Calculated properties

Calculations on Rh₃GaLi₄O₈ (space group No. 166) with r²SCAN yield a formation enthalpy of -1.62 eV atom⁻¹.
Calculations on Cs3U2O6(AsO4) (space group C2/c) with r²SCAN yield an EFG V_zz (As) of 1.90 ×10²¹ V/m², a η_Q(As) of 0.45, a magnitude of e²qQ/h at the As site of 14.3 MHz and a max. NQR freq. (As) of 7.38 MHz.
Calculations on MgIrCl6 (space group C2) with r2SCAN+rVV10 yield a N(E_F) of 0.61 per eV per atom.
With r2SCAN+rVV10 shifted to the HSE06 gap, we obtain for Rb₂Po (space group No. 225) an α_dir(589 nm) of 0.00 per μm and a η_max of an ideal 0.5 μm thick solar cell (direct transitions only) of 13.4 %.
With r²SCAN, we obtain for ErNi2Al3 (space group P6/mmm) (remark: metallic, and in good metals electrons carry most of the heat) a B/G of 1.57, a longitudinal acoustic velocity of 5.97 km s⁻¹, a speed of sound (transverse waves) of 3.51 km s⁻¹, a mean sound velocity v_m of 3.89 km s⁻¹, a Debye temperature T_D of 465 K and a minimum lattice thermal conductivity of 1.2 W m-1 K-1.
Calculations on K4Cu4SeS3 (space group Imm2) (+1.2% biaxial strain in the (010) plane) with HSE06 (remark: without LO-TO splitting) yield an ω_max(Γ) of 283 cm-1.
Calculations on La2ZnGe6 (space group Cmce) with r²SCAN yield a magnitude of e²qQ/h at the Zn site of 8.40 MHz and a max. NQR freq. (Zn) of 2.29 MHz.
With r2SCAN+rVV10, we obtain for Fd-3m MgCu₂(111) on a P-42₁m BaSe₃(100) substrate a minimum interfacial distance of 2.32 Å and an interfacial dipole shift of -1.10 eV.
Calculations on La3Ni2B2N3 (space group I4/mmm) with r²SCAN yield a per-atom electron population of the occupied La(5d) states of 1.6, a barycentre of the filled part of the La 5d band referenced to the Fermi energy of -3.01 eV, a per-atom electron population of the occupied La(4f) states of 0.2, a barycentre of the filled part of the La 4f band referenced to the Fermi energy of -2.54 eV, a per-atom electron population of the occupied Ni(3d) states of 8.8 and a barycentre of the filled part of the Ni 3d band referenced to the Fermi energy of -2.50 eV.
With HSE06, we obtain for GeH3SBr3 (space group Pc) a computed electronic band gap of 1.90 eV.
Calculations on Sr3GaN3 (space group P63/m) with HSE06+SOC yield an undoped Seebeck coefficient at 900 K in the density-of-states scattering model of -756 uV/K.
With r²SCAN, we obtain for Al₄Ga₃Sr (space group No. 123) a N_4d(E_F) of Sr in states/(eV·Sr atom) of 0.10, a N_4s(E_F) of Ga in states/(eV·Ga atom) of 0.047, a N_4p(E_F) of Ga in states/(eV·Ga atom) of 0.18 and a N_3p(E_F) of Al in states/(eV·Al atom) of 0.11.
With GGA-PBEsol, we obtain for Na₂H₂ClF₃ (space group No. 6) (biaxial ε_∥ = +4.5%, (001) plane) (remark: without LO-TO splitting) an ω_max(Γ) of 2115 cm-1.
Calculations on C₁₅H₉BrClN₂O₃Re (space group No. 2) with r2SCAN+rVV10 yield a formation enthalpy of -0.22 eV atom⁻¹.
With r2SCAN+rVV10 with HSE06 band edges, we obtain for a Pnma PtSi(011)/I4/mmm Bi₂O₂Se(112) stack (remark: this method failed a lab check: a barrier's change between two metals on one substrate) an n-type barrier height of -0.677 eV and a p-type barrier height of 1.63 eV.
With r²SCAN, we obtain for CuPtPdHf (space group No. 119) a N(E_F) of 0.35 per eV per atom.
Calculations on ZrPaI₄ (space group No. 8) with r2SCAN+rVV10 yield an electron band mass of 8.70 mₑ.
Calculations on beta-gallium oxide (space group No. 12) with r²SCAN yield a Ga a-axis RMS displacement at 298 K of 0.065 Å, a √⟨u_b²⟩ of Ga at 298 K of 0.060 Å, an rms vibrational amplitude of gallium in the c direction at 298 K of 0.064 Å, an O a-axis RMS displacement at 298 K of 0.074 Å, a √⟨u_b²⟩ of O at 298 K of 0.068 Å and an rms vibrational amplitude of oxygen in the c direction at 298 K of 0.074 Å.
Calculations on NbCoAl2 (space group P4/mmm) with r²SCAN yield a B_0 of 162 GPa.
Calculations on Fe4PdNi7 (space group P-1) with r2SCAN+rVV10 yield a density of states within about 0.4 eV of the Fermi energy of 0.778 states/eV per atom, a spin polarisation in the vicinity of the Fermi level of -64.75 % and a largest local spin magnetic moment μ_spin of 3.102 Bohr magnetons.
Calculations on MnMg₂O₃ (space group No. 71) with r2SCAN+U yield an average Bader volume of Mg of 4.6 Å3, an average Bader volume of Mn of 9.2 Å3 and an average Bader volume of O of 13.7 Å3.
With r²SCAN, we obtain for TiBiO₃Cl (space group No. 12) an electronic band gap at the r2SCAN level without SOC of 2.83 eV.
Calculations on Ga₃CuP₂S₂ (space group No. 115) with PET-OMat-S (machine-learned potential) yield a formation enthalpy of -0.49 eV atom⁻¹.
Calculations on PtTa₅ (space group No. 65) with optB88-vdW yield a density of states within about 0.2 eV of the Fermi energy of 0.785 states/eV per atom.
With r2SCAN+rVV10, we obtain for R-3m SrSn₂As₂(0001) on a Pca2₁ HfO₂(100) substrate (remark: this method failed a lab check: work of separation) a work of separation per unit area of 0.45 J/m².
Calculations on Fm-3m YH₂(111) on a P4₂/nmc ZrO₂(101) substrate with r2SCAN+rVV10 yield a minimum interfacial distance of 2.14 Å and an interfacial dipole shift of -0.572 eV.
With r²SCAN, we obtain for Cr₂Mn₂BaF₁₂ (space group No. 115) a mass density of 3.71 g/cm^3 and a cohesive energy of 4.75 eV atom⁻¹.
Calculations on AgSeF₆ (space group No. 225) with r²SCAN yield a B_0 of 50 GPa.
With r2SCAN+rVV10 with HSE06 band edges, we obtain for a tellurium-on-bismuth antisite defect (Te_Bi) in tetradymite Bi₂Te₂S (growth conditions giving the lowest defect formation energy) (remark: further charges may be stable) a formation energy at the VBM for charge state +1 of 0.10 eV and a formation energy at the VBM for charge state -1 of 1.71 eV.
With HSE06, we obtain for an oxygen dopant on an arsenic site paired with an oxygen dopant on an arsenic site (O_As–O_As) in aluminum arsenide (remark: the host may rearrange around O_As–O_As(0)) a defect magnetic moment μ in the q = 0 state of 0 Bohr magnetons.
Calculations on a (001) slab of TaSc₈ (space group No. 139) (slab thickness = 6.7 Å) with GGA-PBEsol yield a density of states within about 0.2 eV of the Fermi energy of 2.035 states/eV per atom.
With r²SCAN, we obtain for Ir₂CoMn (space group No. 119) an EFG V_zz (Mn) of -0.79 ×10²¹ V/m², a magnitude of e²qQ/h at the Mn site of 6.34 MHz and a max. NQR freq. (Mn) of 1.82 MHz.